First-principles data

With HSE06, we obtain for FeS₂O₈ [C2/m, monoclinic] a calculated band gap in one spin channel of 8.45 eV.